Computed values

r2SCAN+rVV10 gives the SnO₂(110)/Si(110) interface a work of interfacial separation of 2.57 J/m², a shortest film–substrate distance of 1.69 Å and an interfacial dipole of 0.864 eV.